Task: estimate the r²SCAN+rVV10 result for amorphous Ge20Sb20Si14Te46 (remark: a learned potential made the glass).
Answer: mass density ρ_m 5.22 g/cm³